First-principles data

Formula	Symmetry	System	Functional	Direction-averaged hole drift mobility at 300 K [cm²/(V s)]	Mean hole mobility transverse to the applied stress at 300 K [cm²/(V s)]
SnSi₅	I-4m2	+3% strain applied along the [001] axis	PBEsol on HSE06 bands+SOC	4319	4373